crystal; space group; theory; energy above hull [meV/atom]; states at Fermi level [per eV per atom]; unenhanced Sommerfeld coefficient [mJ/(mol K²)]; density [g/cm³]
intermetallic Pr3NiGa10; Pmmm; r2SCAN meta-GGA; 0.0; 0.25; 8.3; 7.05